We ran HSE06 on Au₂CuAgS₈ (space group P2, No. 3) and found that its average nearest-neighbor distance around Ag (CN = 4) is 2.552 Å and its average nearest-neighbor distance around Cu (CN = 4) is 2.425 Å.